Calculations on Fe3Mo3Ge2 (iron molybdenum germanide) (R32) with HSE06 (remark: doubtful) yield a ΔE_mix vs. Pm-3n Fe3Ge and Pm-3n Mo3Ge of 269.8 meV/atom.